We ran r2SCAN on Ba4Y3F17 (P1) and found that its Ba 5p orbital occupancy per atom is 5.9, its band center ε_5p − E_VBM of occupied Ba states is -8.69 eV, its Y 4d orbital occupancy per atom is 0.9, its band center ε_4d − E_VBM of occupied Y states is -2.66 eV, its F 2p orbital occupancy per atom is 5.7 and its band center ε_2p − E_VBM of occupied F states is -1.73 eV. We ran r2SCAN on Ho5Ge3C (P63/mcm) and found that its Ho 5d orbital occupancy per atom is 2.0, its Ge 4s orbital occupancy per atom is 1.4, its normalized first moment of the occupied Ge 4s projected density of states about E_F is -8.10 eV, its Ge 4p orbital occupancy per atom is 3.2, its normalized first moment of the occupied Ge 4p projected density of states about E_F is -1.86 eV and its C 2p orbital occupancy per atom is 3.3. We ran r2SCAN on LaIr2Zn2 (P4/mmm) and found that its La 5d orbital occupancy per atom is 2.2, its normalized first moment of the occupied La 5d projected density of states about E_F is -2.95 eV, its La 4f orbital occupancy per atom is 0.2, its normalized first moment of the occupied La 4f projected density of states about E_F is -2.03 eV, its Ir 5d orbital occupancy per atom is 8.3 and its normalized first moment of the occupied Ir 5d projected density of states about E_F is -2.54 eV. We ran r2SCAN on WMnIr2 (I4/mmm) and found that its W 5d orbital occupancy per atom is 4.9, its normalized first moment of the occupied W 5d projected density of states about E_F is -3.40 eV, its Mn 3d orbital occupancy per atom is 5.6, its normalized first moment of the occupied Mn 3d projected density of states about E_F is -2.72 eV, its Ir 5d orbital occupancy per atom is 7.9 and its normalized first moment of the occupied Ir 5d projected density of states about E_F is -3.58 eV. We ran r2SCAN+rVV10 on USnS4 (C2/m) and found that its U 6d orbital occupancy per atom is 2.8, its U 5f orbital occupancy per atom is 2.7, its band center ε_5f − E_VBM of occupied U states is -1.65 eV, its Sn 5s orbital occupancy per atom is 1.8, its band center ε_5s − E_VBM of occupied Sn states is -4.94 eV and its Sn 5p orbital occupancy per atom is 1.6. When Na2Tl3GaI6 (C2/m) is calculated with r2SCAN+rVV10, the I 5p orbital occupancy per atom is 5.4 and the band center ε_5p − E_VBM of occupied I states is -2.06 eV. We ran r2SCAN on SrCo2Ge2 (I4/mmm) and found that its Co 3d orbital occupancy per atom is 7.9, its normalized first moment of the occupied Co 3d projected density of states about E_F is -2.11 eV, its Ge 4s orbital occupancy per atom is 1.6, its normalized first moment of the occupied Ge 4s projected density of states about E_F is -8.88 eV, its Ge 4p orbital occupancy per atom is 3.3 and its normalized first moment of the occupied Ge 4p projected density of states about E_F is -2.98 eV. We ran r2SCAN on Ni2PdGa3 (P4/mmm) and found that its Ga 4p orbital occupancy per atom is 2.3 and its normalized first moment of the occupied Ga 4p projected density of states about E_F is -4.69 eV.